DFT results

Crystal; Space group; Method; Remark; Result
CdZn2HgS3Se; P1; PBEsol; -; "density 5.627 g/cm³; mean distance to the nearest neighbour 2.393 Å; lattice constant a 7.684 Å; lattice constant b 7.732 Å; lattice constant c 7.992 Å; mean distance from Zn to its 4 nearest neighbours 2.379 Å"
CaRhBi; Pnma; PBEsol; -; volume 22.5 Å³ per atom
Pd8Al2Ge; Immm; r2SCAN; -; "interband ε2 (0.5 eV) 67; interband ε2 (0.75 eV) 51; interband ε2 (1 eV) 40; interband ε2 (1.25 eV) 33; interband ε2 (1.5 eV) 25; interband ε2 (2 eV) 19"
amorphous 67SiO2-13.6Al2O3-19.3BaO (mol%); -; r2SCAN+rVV10; a learned potential made the glass; density 3.08 g/cm³